{"formula": "O25P6Si5", "sg": "R-3", "case": "p-type conduction", "xc": "HSE06 + spin-orbit coupling", "remark": "The holes are so heavy that they may hop rather than move in bands, which the calculation assumes", "S (300 K, doping 1e+18 cm⁻³) [μV K⁻¹]": 738, "S (300 K, doping 1e+19 cm⁻³) [μV K⁻¹]": 539, "S (300 K, doping 1e+20 cm⁻³) [μV K⁻¹]": 342, "S (300 K, doping 1e+21 cm⁻³) [μV K⁻¹]": 146}
{"formula": "Bi2GaY6", "sg": "P-62m", "xc": "r²SCAN+rVV10", "magnetization [T]": 0.27, "spin polarization P at the Fermi energy [%]": -65}
{"formula": "MnNi2S3", "sg": "R3m", "xc": "r²SCAN", "largest site-resolved magnetic moment [μ_B]": 4.16, "magnetization [T]": 0.00, "min(E_non-FM) − EFM [meV per magnetic atom]": -64}
{"formula": "amorphous Ti-Si-O (cation ratio Ti:Si = 83:17)", "xc": "r²SCAN+rVV10", "remark": "a learned potential made the glass", "density ρ [g cm⁻³]": 3.569, "elastic modulus [GPa]": 113.609, "mean coordination of the cations": 5.282, "mean nearest-neighbour bond distance [Å]": 1.900, "energy of formation [eV/atom]": -3.213}
{"formula": "fluorite-type Cl2Sr", "xc": "PET-MAD, Reuss's bound at 300 K, on a structure that the potential relaxed and DFT didn't", "incompressibility [GPa]": 35, "measured": "bulk modulus 37.04 GPa (fluorite, single crystal, 300 K, isothermal, resonance)"}
{"formula": "Br6CrPd", "sg": "C2/m", "xc": "r²SCAN+U+rVV10 shifted to the HSE06 gap", "index of refraction at 589 nm along a principal axis tilted 57° from a": 1.87, "refractive index n for 589 nm light polarised at 31° to the c axis": 2.06, "n (E ∥ b, λ = 589 nm)": 2.46}
{"formula": "CuSbO3F", "sg": "P-1", "xc": "r²SCAN", "remark": "without LO-TO splitting", "highest phonon wavenumber at q = 0 (without LO–TO splitting) [1/cm]": 811}
{"formula": "CaCdO6SeZn", "sg": "R3", "xc": "HSE", "power reflection coefficient at 589 nm [%]": 9.660, "real refractive index (589 nm)": 1.902, "k (589 nm)": 0.000, "real refractive index (193 nm)": 2.035, "k (193 nm)": 0.341}
{"formula": "Cd4Hg3Te7", "sg": "P1", "case": "neutral missing mercury atom (site 3 of 3), 28-site supercell", "xc": "r²SCAN", "mean radial displacement of the defect's first coordination shell (positive outward) [Å]": -0.252, "maximum change in position of a host atom [Å]": 0.314}
{"formula": "SbScSe3", "sg": "P21/m", "xc": "PET-OMAD-S+D3(BJ) (machine-learned potential)", "incompressibility [GPa]": 44}
{"formula": "Be4TiZr", "sg": "Immm", "case": "(001) in-plane biaxial strain of -1%", "xc": "r²SCAN", "remark": "without LO-TO splitting", "highest phonon wavenumber at q = 0 (without LO–TO splitting) [1/cm]": 634}
{"formula": "bixbyite In2O3", "sg": "Ia-3", "case": "C on O's site next to Si on In's site", "xc": "PBE0", "remark": "C_O–Si_In(+5) has rearranged away from the named sites; C_O–Si_In(+5) may not be converged; the host may rearrange around C_O(+4)", "complex binding energy (energy cost of separating the pair) for (C_O-Si_In)^{•••••} formed from C_O^{••••} + Si_In^{•} [eV]": 0.73}